Computed values

formula & space group & theory & result \\
\hline
SrCdSnS4 & I-4 & r2SCAN & cell volume 369.3 Å³; number of atoms in the cell 14 \\
Zn8Ga15RuO32 & R-3m & r2SCANh & cell volume (hexagonal axes, Z = 3) 1727 Å³ \\
Ba2Pd3Tl & R-3m & r2SCAN & cell volume (hexagonal axes) 430.6 Å³; number of formula units Z 3 \\
MnAl6Ge2 & P-62m & LDA & cell volume (Z = 1) 137.3 Å³; volume per atom 15.25 Å³ \\